First-principles data

VNiGe (P63/mmc); DFT-r2SCAN; formation energy from the elements -0.36 eV atom⁻¹
K2MnBr4Cl2 (C2/m); r2SCAN+U+rVV10 shifted to the HSE06 gap; theoretical onset–gap separation (E_onset − E_gap) 0.46 eV; lowest photon energy with direct absorption coefficient α_dir ≥ 10 μm⁻¹ 1.86 eV; α at 589 nm (direct transitions only) 24 per μm; theoretical maximum power conversion efficiency of a 0.5 μm thick solar cell from direct absorption 19.7 %